{"compound": "MgHfZnGa", "space_group": "Pmmm", "system": "+2.25% biaxial strain in the (010) plane, other dimensions held", "method": "GGA-PBEsol", "lowest zone-centre optic mode frequency (negative when imaginary) [cm⁻¹]": 111.6}
{"compound": "As1 Ba4 Br1 Se2", "space_group": "#10", "system": "lattice fixed to that of Ba4AsSe2Cl", "method": "PET-MAD-S 1.6+D3(BJ) (machine-learned potential)", "lowest zone-centre optic mode frequency (negative when imaginary) [cm⁻¹]": 46.17}
{"compound": "LuTiSbO6", "space_group": "P312", "system": "on the lattice of LuHfSbO6", "method": "GGA-PBEsol", "lowest zone-centre optic mode frequency (negative when imaginary) [cm⁻¹]": 76.39, "direction-averaged optical dielectric constant": 5.006, "static refractive index n(0) averaged over directions": 2.237, "linear birefringence (e-ray index minus o-ray index)": -0.313}
{"compound": "Ca2 Mg1 Te3", "space_group": "#9", "method": "MACE-MPA-0 (machine-learned potential)", "lowest zone-centre optic mode frequency (negative when imaginary) [cm⁻¹]": 32.93}
{"compound": "IrB", "space_group": "P63/mmc", "method": "rev-vdW-DF2", "lowest zone-centre optic mode frequency (negative when imaginary) [cm⁻¹]": 159.0}
{"compound": "B4 W1 Y1", "space_group": "#191", "method": "GGA-PBEsol", "lowest zone-centre optic mode frequency (negative when imaginary) [cm⁻¹]": 153.1}
{"compound": "CuCdI3", "space_group": "C2/m", "method": "r2SCAN+D3(BJ)", "lowest zone-centre optic mode frequency (negative when imaginary) [cm⁻¹]": 26.48, "direction-averaged optical dielectric constant": 5.144, "static refractive index n(0) averaged over directions": 2.268}
{"compound": "NaBr (sodium bromide)", "space_group": "#136", "method": "r²SCAN", "lowest zone-centre optic mode frequency (negative when imaginary) [cm⁻¹]": 12.36, "direction-averaged optical dielectric constant": 2.181, "static refractive index n(0) averaged over directions": 1.477, "linear birefringence (e-ray index minus o-ray index)": -0.001, "experimental value": "NaBr (Fm-3m): refractive index 1.616 (at 2000 nm); NaBr (NaCl structure, Fm-3m): electronic permittivity 2.62 (square of refractive index)"}
{"compound": "chalcopyrite silver aluminium telluride", "system": "biaxial ε∥ = +0.8%, (110) plane", "method": "r²SCAN", "lowest zone-centre optic mode frequency (negative when imaginary) [cm⁻¹]": 32.57, "direction-averaged optical dielectric constant": 7.586, "static refractive index n(0) averaged over directions": 2.754}
{"compound": "C1 F2 La2", "space_group": "#164", "method": "rVV10", "lowest zone-centre optic mode frequency (negative when imaginary) [cm⁻¹]": 89.09}
{"compound": "Hf1 Mg1 N2", "space_group": "#156", "method": "SevenNet-0 (machine-learned potential)", "lowest zone-centre optic mode frequency (negative when imaginary) [cm⁻¹]": 124.8}
{"compound": "C18H10Cl2N2O4", "space_group": "#14", "method": "r2SCAN+D3(BJ)", "lowest zone-centre optic mode frequency (negative when imaginary) [cm⁻¹]": 27.05}
{"compound": "GeSi4C", "space_group": "Cm", "method": "HSE", "lowest zone-centre optic mode frequency (negative when imaginary) [cm⁻¹]": 112.6}
{"compound": "As5 B1 Ga4", "space_group": "#160", "system": "uniaxial strain ∥ [11-20]: +1%", "method": "GGA-PBEsol", "lowest zone-centre optic mode frequency (negative when imaginary) [cm⁻¹]": 45.26}
{"compound": "HfNbTi2N4", "space_group": "I4/mmm", "method": "GGA-PBEsol", "lowest zone-centre optic mode frequency (negative when imaginary) [cm⁻¹]": 159.8, "ρab (phonon-limited, 300 K) [uOhm cm]": 26.44, "c-axis resistivity due to electron-phonon scattering at 300 K [uOhm cm]": 29.54, "λe-ph": 1.225, "electronic MFP λe (T = 300 K) [nm]": 2.271}
{"compound": "Al3 As1 Ga1 Sb3", "space_group": "#38", "method": "HSE", "lowest zone-centre optic mode frequency (negative when imaginary) [cm⁻¹]": 52.73}